First-principles data

r2SCAN meta-GGA predicts that YCu₆Si₂ (No. 123) has a C11 of 233 GPa, a C12 of 47.4 GPa, a C13 of 118 GPa, a C33 of 199 GPa, a C44 of 87.7 GPa and a C66 of 36.0 GPa.
r2SCAN meta-GGA predicts that Na₄Sn₃S₈ (No. 15) has a C46 of 0.8 GPa.
r2SCAN meta-GGA gives Sr2Ag3Ga2 (Cmcm) a C11 of 77.7 GPa, a C12 of 23.7 GPa, a C13 of 42.0 GPa, a C22 of 88.3 GPa, a C23 of 32.3 GPa and a C33 of 76.1 GPa.
r2SCAN meta-GGA predicts that TiAs₂O₇ (No. 15) has a C44 of 64.4 GPa, a C55 of 73.3 GPa, a C66 of 48.2 GPa, a C15 of -46.0 GPa, a C25 of -2.7 GPa and a C35 of -3.0 GPa.
r2SCAN meta-GGA predicts that TmV₆Sn₆ (No. 191) has a C11 of 254 GPa, a C12 of 75.8 GPa, a C13 of 59.9 GPa, a C33 of 268 GPa and a C44 of 79.2 GPa.
r²SCAN+rVV10 predicts that C₇H₁₄ClNO₆ (No. 2) has a C44 of 5.0 GPa, a C55 of 9.0 GPa, a C66 of 7.3 GPa, a C14 of 0.2 GPa, a C15 of -2.2 GPa and a C16 of -0.4 GPa.
r²SCAN+rVV10 predicts that Bi₄GeSe₇ (No. 164) has a C11 of 89.6 GPa, a C12 of 24.4 GPa, a C13 of 20.7 GPa, a C33 of 40.0 GPa, a C44 of 20.7 GPa and a C14 of 10.0 GPa.
r2SCAN meta-GGA gives Sc₂ZnAl₅ (No. 55) a C44 of 84.1 GPa, a C55 of 84.3 GPa and a C66 of 72.6 GPa.
r2SCAN meta-GGA gives K2CuF4 (Cmce) a C44 of 29.2 GPa, a C55 of 15.3 GPa and a C66 of 15.3 GPa.
r2SCAN meta-GGA gives Sc₅Si₆ (No. 65) a C44 of 57.5 GPa, a C55 of 103 GPa and a C66 of 47.9 GPa.
r2SCAN meta-GGA predicts that Sc₃Zr (No. 44) has a C44 of 37.5 GPa, a C55 of 39.1 GPa and a C66 of 37.4 GPa.
r2SCAN meta-GGA predicts that HfCr₆Ge₆ (No. 38) has a C11 of 279 GPa, a C12 of 33.4 GPa, a C13 of 39.9 GPa, a C22 of 177 GPa, a C23 of 21.4 GPa and a C33 of 188 GPa.
r2SCAN meta-GGA predicts that Ca₂Ir₃PdGa₄ (No. 115) has a C11 of 164 GPa, a C12 of 85.7 GPa, a C13 of 117 GPa, a C33 of 180 GPa, a C44 of 34.0 GPa and a C66 of 38.3 GPa.
r²SCAN+U predicts that BiCrTaO₆ (No. 35) has a C11 of 414 GPa, a C12 of 18.1 GPa, a C13 of 148 GPa, a C22 of 385 GPa, a C23 of 113 GPa and a C33 of 395 GPa.
r2SCAN meta-GGA predicts that Nb₃Pd (No. 65) has a C11 of 237 GPa, a C12 of 160 GPa, a C13 of 156 GPa, a C22 of 277 GPa, a C23 of 123 GPa and a C33 of 293 GPa.
r2SCAN meta-GGA predicts that Ca₁₀(AsO₄)₆Se (No. 147) has a C11 of 128 GPa, a C12 of 54.0 GPa, a C13 of 56.4 GPa, a C33 of 159 GPa, a C44 of 40.1 GPa and a C14 of 0.8 GPa.